Computed values

Task: estimate the r2SCAN+rVV10 on a learned potential's paths result for Al vacancy (v_Al) diffusion in GaAlSb2 (space group P-4m2) (ion charge: 3, path: the easiest).
Answer: migration energy barrier 1.71 eV

Q: What does DFT-r2SCAN give for SiO2 (space group I-42d) (remark: signs depend on the cell's orientation)?
A: The d14 coefficient for second-harmonic generation is 0.42 pm/V.

Task: estimate the DFT-r2SCAN result for Ca2Au4Zn3Ge (space group P-4m2).
Answer: unsigned quadrupole coupling constant (QCC) of Ge 16.1 MHz and highest ν_NQR(Ge) 2.68 MHz

Q: What does DFT-HSE06 give for Sr2(VO)3(SeO3)5 (space group Pnma) (on the r2SCAN+U structure)?
A: The calculated band gap E_g is 4.02 eV.

Q: What does DFT-r2SCAN give for CaSi on top of ZnTe(001)?
A: The energy per unit interface area is -0.65 J m-2.

Task: estimate the r2SCAN+rVV10 result for Ba6Bi2PN (space group P21/c).
Answer: E_f -1.09 eV atom⁻¹

Task: estimate the DFT-r2SCAN result for Li2PtO3 (space group C2/m) (at 300 K).
Answer: wavenumber below which modes carry 50% of the heat in a polycrystal with 100 nm grains 80 cm^-1 and wavenumber below which modes carry 90% of the heat in a polycrystal with 100 nm grains 287 cm^-1

Q: What does r2SCAN+rVV10 give for Cs3BiS4 (space group Pnma)?
A: The calculated band gap E_g is 1.85 eV.

Task: estimate the r2SCAN+rVV10 result for La2AgInSe5 (space group Pnma).
Answer: zz component of the Ag electric-field-gradient tensor in its principal axis system 8.59 ×10²¹ V/m², quadrupole asymmetry parameter for silver 0.64, zz component of the In electric-field-gradient tensor in its principal axis system -7.92 ×10²¹ V/m², quadrupole asymmetry parameter for indium 0.71, unsigned quadrupole coupling constant (QCC) of In 148 MHz and highest ν_NQR(In) 23.6 MHz

Task: estimate the r2SCAN+U+rVV10 result for MgNiCo5O12 (space group P1).
Answer: G-modulus 57.0 GPa, Young modulus 144 GPa, Poisson's ratio 0.26, density 5.10 g/cm³, bulk modulus (K) 73.2 GPa and universal anisotropy index A^U 5.9

Task: estimate the r2SCAN+U result for Sr2MoO5 (space group P1).
Answer: bulk modulus B 58 GPa

Task: estimate the r2SCAN+rVV10 result for Na5AsS4Cl2 (space group Amm2).
Answer: calculated minimum direct energy gap 2.40 eV